compound	space group	method	remark	result
Cd1 P2	I4122	r2SCAN	-	unit cell volume (12 atoms) 269.1 Å³
Li3 P1 S4	I-42m	r2SCAN	-	unit-cell volume (16 atoms) 312.6 Å³; volume per atom 19.54 Å³
As1 Sb1 Sn1	P3m1	r2SCAN+rVV10	-	unit cell volume (Z = 1) 76.02 Å³; volume per atom 25.34 Å³
Y4NbV3Si4	I-42m	BEEF-vdW	doubtful	unit cell volume 464.9 Å³; number of formula units Z 2